At the HSE06 level, As on Si's site next to Cl on C's site in 4H-SiC in P63mc shows a (3+/2+) CTL above the VBM of 0.86 eV, a (3+/2+) CTL below the CBM of 2.28 eV, a (2+/1+) CTL above the VBM of 2.28 eV, a (2+/1+) CTL below the CBM of 0.86 eV, a (1+/0) CTL above the VBM of 2.54 eV and a (1+/0) CTL below the CBM of 0.60 eV. According to r2SCAN+rVV10, hexagonal La3CuGaSe7 in P63 has a cell volume per atom of 25.2 Å³/atom.